Task: estimate the HSE06 result for trigonal GaInTeSe (P3m1).
Answer: electronic permittivity 8.37, refractive index 2.89, birefringence 0.081, reflectance below the gap 0.236 and electronic polarisability 20.3 Å³ per formula unit